rev-vdW-DF2 gives PbTeO$_{3}$ (lead(II) tellurite) [P2$_{1}$/c] a crystal density of 7.20 g/cm3 and an energy relative to the most stable decomposition products of 25 meV/atom. As measured, PbTeO3 (matthiasweilite, triclinic, P-1) has a density of 7.314 g/cm³ (X-ray density).
r2SCAN gives LaSi$_{2}$ (lanthanum disilicide) [Cmmm] a crystal density of 4.98 g/cm3, an energy relative to the most stable decomposition products of 21 meV/atom and a N(E$_{F}$) of 0.56 per eV per atom. In the lab, LaSi2 (I41/amd) shows a density of 5.14 g/cm³ (X-ray).
r2SCAN gives La$_{2}$AgO$_{4}$ [I4/mmm] a crystal density of 6.97 g/cm3, an energy relative to the most stable decomposition products of 254 meV/atom, a cohesive energy E$_{c}$ of 5.64 eV atom⁻¹ and a N(E$_{F}$) of 0.13 per eV per atom.
r2SCAN+rVV10 gives SnGe$_{4}$Te$_{5}$ [R3m] a crystal density of 6.20 g/cm3 and a cohesive energy E$_{c}$ of 3.31 eV atom⁻¹.
r2SCAN+U+rVV10 predicts that CrI$_{2}$ (chromous iodide) [Pnnm] has a crystal density of 5.01 g/cm3. In experiments on CrI2 (phase not stated), the density is 5.1 g/cm³ (298 K).
r2SCAN gives NiPdH$_{2}$ [I4$_{1}$/amd] a crystal density of 9.21 g/cm3, an energy relative to the most stable decomposition products of 75 meV/atom, a cohesive energy E$_{c}$ of 3.34 eV atom⁻¹ and a N(E$_{F}$) of 0.31 per eV per atom.
r2SCAN+rVV10 gives antifluorite dipotassium hexabromorhenate a crystal density of 4.51 g/cm3, an energy relative to the most stable decomposition products of -69 meV/atom and a cohesive energy E$_{c}$ of 3.26 eV atom⁻¹. As measured, K2ReBr6 (Fm-3m) has a density of 4.4 g/cm³ (J1_1 type, X-ray density).
r2SCAN predicts that Sr3Nb2O8 [R-3m] has a crystal density of 4.70 g/cm3, an energy relative to the most stable decomposition products of 62 meV/atom and a cohesive energy E$_{c}$ of 6.29 eV atom⁻¹.